AlAg6In [P-6m2] by r2SCAN → unit-cell volume 140.1 Å³, number of atoms in the cell 8
Al3InAs2Sb2 [R3m] by HSE06 → unit-cell volume (hexagonal axes) 659.2 Å³, number of formula units Z 3
CuInLa2Si2 [P-6m2] by PET-OMat-S (machine-learned potential) → unit cell volume (Z = 1) 141.0 Å³
Y3S2F2 [R-3m] by r²SCAN+rVV10 → volume of the unit cell (hexagonal axes, Z = 3) 373.6 Å³
D019 MoCo3 [P63/mmc] by LDA (remark: doubtful) → unit cell volume (8 atoms) 86.29 Å³
clinopyroxene NaGe2VO6 by r²SCAN+U → volume of the unit cell 463.2 Å³, number of formula units Z 4
Ge2Sn3C3 [Pm] by r2SCAN → volume of the conventional unit cell (8 atoms) 143.1 Å³, volume per atom 17.89 Å³
Zr2Zn2GaGe [P-6m2] by HSEsol → unit cell volume (Z = 1) 99.76 Å³
zinc-blende ZnSe by PET-OMat-S+D3(BJ) (machine-learned potential) → volume of the unit cell (8 atoms) 181.4 Å³
L10 AuAg by RPBE → volume of the unit cell (Z = 1) 37.45 Å³, volume per atom 18.72 Å³
K2SbAsF10 [P1] by r²SCAN+rVV10 → unit cell volume 437.1 Å³, number of atoms in the cell 28
PdNiMn2Sb2 [R3m] by PET-OMat-S (machine-learned potential) → cell volume (hexagonal axes) 335.9 Å³, number of atoms in the cell 18
LaTeCl [P4/nmm] by r2SCAN → unit cell volume 172.6 Å³, number of formula units Z 2, volume per atom 28.77 Å³
Na2SiSe3 [Cmc2_1] by HSE06 → volume of the unit cell (Z = 4) 668.7 Å³
BeNiCo3B3 [P2_1/m] by PBEsol → cell volume (Z = 2) 124.8 Å³, volume per atom 7.800 Å³
EuSe2 (europium diselenide) [Immm] by PET-OMat-S (machine-learned potential) → unit cell volume 337.6 Å³, number of formula units Z 4, volume per atom 28.13 Å³
Ni2VGe [P2_1/m] by SevenNet-l3i5 (machine-learned potential) → unit cell volume 98.29 Å³, number of formula units Z 2, volume per atom 12.29 Å³
NiPd2Zn3 [P4/mmm] by r2SCAN → volume of the unit cell 78.87 Å³, number of formula units Z 1
K3SbSe4 (potassium tetraselenoantimonate) [I-43m] by r²SCAN+rVV10 → conventional cell volume (16 atoms) 497.6 Å³
HgCu2SiS4 [I-4] by r²SCAN+rVV10 → conventional cell volume (Z = 2) 305.0 Å³
Pt3EuB [Fd-3m] by r2SCAN → unit cell volume 1467 Å³, number of atoms in the cell 80
GaAl3As2P2 [Pm] by GFN1-xTB (tight binding) → volume of the unit cell 174.2 Å³, number of atoms in the cell 8
NiF3 (nickel trifluoride) [Imma] by r²SCAN+U → cell volume (Z = 8) 481.0 Å³
NbRhO4 [I4_1md] by PBE → cell volume V (24 atoms) 274.6 Å³, volume per atom 11.44 Å³
BaCa(CO3)2 (barium calcium carbonate) [R-3] by r2SCAN → unit cell volume (hexagonal axes, 30 atoms) 425.4 Å³
Tl3AsSe3 (thallium arsenic selenide) [R3m] by rev-vdW-DF2 → unit cell volume (hexagonal axes) 627.6 Å³, number of formula units Z 3
B1 potassium iodide by r2SCAN → unit cell volume 356.8 Å³, number of atoms in the cell 8
BeRh2 [I4/mcm] by PBEsol → unit cell volume 138.0 Å³, number of atoms in the cell 12, volume per atom 11.50 Å³
Al4SnSiSe2 [I-4] by PET-OMAD-S+D3(BJ) (machine-learned potential) → volume of the unit cell 387.1 Å³, number of atoms in the cell 16
Pa2IBr8 [C2/m] by r²SCAN+rVV10 → cell volume V (22 atoms) 892.5 Å³
pyrolusite (manganese dioxide) by MACE-MPA-0 (machine-learned potential) → volume of the unit cell (6 atoms) 58.68 Å³, volume per atom 9.781 Å³
AlIn4Sb2As3 [R3m] by PBE → cell volume V (hexagonal axes) 931.4 Å³, number of formula units Z 3